We ran r²SCAN with HSE06 band edges on Sb on S's site in RhSbS3 (Pnma) (site 4c at 0.5 0.25 0.6, in the growth that favours it most) and found that its formation energy (charge 0, Fermi level at VBM) is 2.10 eV and its formation energy (charge -1, Fermi level at VBM) is 2.12 eV.

When PrRh2Ge2 (praseodymium rhodium germanide) (I4/mmm) is calculated with r²SCAN, the first-neighbor distance r(Rh–Ge) is 2.46 Å and the first-neighbor distance r(Pr–Ge) is 3.23 Å.

When intermetallic La2CuAg3 (Fmmm) is calculated with r²SCAN, the absorption cross section per particle volume (C_abs/V) for a small sphere immersed in water, 400 to 700 nm is 33 μm²/μm³ and the absorption cross section per particle volume (C_abs/V) for a small sphere immersed in water, 700 to 1350 nm is 3.3 μm²/μm³.

We ran r²SCAN on intermetallic HfInGa2 (P-4m2) and found that its volume per atom is 19 A^3/atom.

We ran r²SCAN on U2Co3Si (P63/mmc) and found that its bulk modulus is 185 GPa.

We ran HSE on Ga2MnWO8 (Cmmm) (remark: doubtful: it includes the strain energy of another functional's geometry) and found that its E_f is -1.9 eV atom⁻¹.

When V_Mo in Mo1 S2 Se2 W1 (P-6m2) is calculated with HSE, the acceptor level (0/-1) above E_v is 0.74 eV and the acceptor level (0/-1) below E_c is 0.52 eV.

When N_Se in Ba2 Hf1 S2 Se2 (I4/mmm) is calculated with HSE (remark: further charges may be stable), the acceptor level (0/-1) above E_v is 0.32 eV and the acceptor level (0/-1) below E_c is 1.09 eV.

We ran MACE-MPA-0 (machine-learned potential) on NbPdSi (niobium palladium silicide) (P-62m) and found that its volume per atom is 15 A^3/atom.

When Rb6MnI8 (rubidium manganese iodide) (R-3) is calculated with r²SCAN+U+rVV10, the onset of opposite-spin states below the top of the valence band is 0.03 eV and the E_CBM(opposite spin) − E_CBM is 0.30 eV.

We ran Boltzmann equation in PBEsol on CaHgCd2Se4 (calcium mercury cadmium selenide) (I-42m) (temperature: 300) and found that its PBEsol-BTE ⟨κ_lat⟩ at 300 K is 0.80 W/(m·K), its lowest directional κ_L at 300 K from the PBEsol phonon Boltzmann transport equation is 0.75 W/(m·K), its ratio of κ_ph in the most conductive direction to that in the least conductive (300 K, Boltzmann equation, PBEsol) is 1.12, its PBEsol-BTE average phonon linewidth normalized by frequency at 300 K is 4.01 % and its fraction of lattice thermal conductivity due to wave-like tunneling at 300 K from the Boltzmann transport equation with PBEsol is 13.11 %.

When BaTaCu2As3 (barium tantalum copper arsenide) (C2) is calculated with r²SCAN, the theoretical density is 6.61 g/cc and the cohesion energy is 4.39 eV atom⁻¹.

When CaY2In2 (P4/mbm) is calculated with r²SCAN, the bulk modulus is 52 GPa.

We ran HSE06 + SOC on Ag3O (silver oxide) (P-31m) and found that its undoped electrical conductivity over relaxation time at 300 K is 2.8 ×10¹⁸ per Ω m s, its undoped electrical conductivity over relaxation time at 600 K is 8.5 ×10¹⁸ per Ω m s and its undoped electrical conductivity over relaxation time at 900 K is 16 ×10¹⁸ per Ω m s.

When CB electrons in SrAg2S2 (strontium silver sulfide) (P-3m1) is calculated with r²SCAN + SOC, the Seebeck coefficient (1e+18 cm⁻³ doping, 900 K) is -439 μV K⁻¹, the Seebeck coefficient (1e+19 cm⁻³ doping, 900 K) is -248 μV K⁻¹ and the Seebeck coefficient (1e+20 cm⁻³ doping, 900 K) is -96 μV K⁻¹.

We ran HSE06+BSE on Cd1 O7 S2 (P-1) and found that its binding energy of the first direct exciton is 1.526 eV and its refractive index n at 589 nm with electron-hole interaction is 1.615.